Formula & Space group & Method & Remark & Result \\
\hline
Ca$_2$ZnAl & Pmc2$_1$ & r2SCAN & - & volume of the conventional unit cell (8 atoms) 220.2 Å³; volume per atom 27.52 Å³ \\
Ti$_4$MnGaAl$_2$ & P4/mmm & r2SCAN & - & volume of the conventional unit cell 128.2 Å³; number of atoms in the cell 8 \\
CdCN2 & R-3m & HSEsol & - & volume of the conventional unit cell (hexagonal axes, Z = 3) 154.6 Å³; volume per atom 12.88 Å³ \\
Ti$_3$Os$_4$Ge & Im$\bar{3}$m & PBEsol & - & volume of the conventional unit cell (Z = 2) 226.2 Å³ \\
Sr$_3$PdO$_4$ & P2/m & r2SCAN & - & volume of the conventional unit cell (16 atoms) 252.6 Å³ \\
La2ThIr3C3 & Pmmm & r2SCAN & - & volume of the conventional unit cell (Z = 1) 170.9 Å³ \\
Li$_2$TlMgSbSe$_4$ & R3m & r²SCAN+rVV10 & - & volume of the conventional unit cell (hexagonal axes, Z = 3) 646.4 Å³; volume per atom 23.94 Å³ \\
K$_3$Cu$_3$AlF$_{12}$ & R$\bar{3}$m & r²SCAN+rVV10 & - & volume of the conventional unit cell (hexagonal axes) 1002 Å³; number of formula units Z 3 \\
Ni$_8$As$_6$BiSb & Fmm2 & SevenNet-l3i5 (machine-learned potential) & - & volume of the conventional unit cell (64 atoms) 996.7 Å³ \\
Cu3NiO6 & Cmmm & r2SCAN & - & volume of the conventional unit cell 194.4 Å³; number of atoms in the cell 20 \\
NaTlCdTe$_2$ & I$\bar{4}$m2 & r²SCAN+rVV10 & - & volume of the conventional unit cell 318.7 Å³; number of formula units Z 2 \\
SrPdSb2O6 & R3 & rSCAN & - & volume of the conventional unit cell (hexagonal axes, 30 atoms) 453.5 Å³ \\
aluminum diboride & P6/mmm & r2SCAN & - & volume of the conventional unit cell (Z = 1) 25.30 Å³ \\
LiTi$_2$VN$_4$ & I$\bar{4}$m2 & r2SCAN & - & volume of the conventional unit cell (Z = 2) 142.4 Å³ \\
Hg$_5$Se$_2$Te$_3$ & R3m & r2SCAN & - & volume of the conventional unit cell (hexagonal axes) 992.2 Å³; number of formula units Z 3 \\
WMoO6 & P-1 & r²SCAN+U & - & volume of the conventional unit cell 427.2 Å³; number of formula units Z 4 \\
CdMg$_3$Se$_2$Te$_2$ & R3m & r2SCAN & - & volume of the conventional unit cell (hexagonal axes, 24 atoms) 730.8 Å³ \\
antiperovskite Fe$_3$PtN & - & OFR2 & - & volume of the conventional unit cell (5 atoms) 55.74 Å³ \\
PtNiCu & P3m1 & EAM (force field) & - & volume of the conventional unit cell (Z = 1) 36.73 Å³ \\
tolbachite (CuCl2) & C2/m & SevenNet-0+D3(BJ) (machine-learned potential) & - & volume of the conventional unit cell 128.9 Å³; number of formula units Z 2 \\
MgCo$_2$O$_3$ & Imm2 & SevenNet-0 (machine-learned potential) & not the ground state & volume of the conventional unit cell (Z = 2) 147.0 Å³ \\
α-PbO2-type stannic oxide & Pbcn & MACE-MPA-0 (machine-learned potential) & - & volume of the conventional unit cell (Z = 4) 147.4 Å³; volume per atom 12.29 Å³ \\
Sr$_3$Mg$_2$Sb$_4$ & C2/m & r²SCAN+rVV10 & - & volume of the conventional unit cell (18 atoms) 570.2 Å³; volume per atom 31.68 Å³ \\
SnGe$_4$C & I$\bar{4}$m2 & PET-OMAD-S (machine-learned potential) & - & volume of the conventional unit cell (12 atoms) 243.7 Å³ \\